DFT results

Compound	Case	Functional	Metastable transition level above valence band (+4/+3) [eV]	Metastable transition level below conduction band (+4/+3) [eV]	Metastable transition level above valence band (+3/+2) [eV]	Metastable transition level below conduction band (+3/+2) [eV]	Metastable transition level above valence band (+2/+1) [eV]	Metastable transition level below conduction band (+2/+1) [eV]
baddeleyite (zirconium oxide)	Cl–La defect pair (Cl$_\text{O}$–La$_\text{Zr}$)	HSE06	0.71	4.50	0.30	4.91	0.79	4.42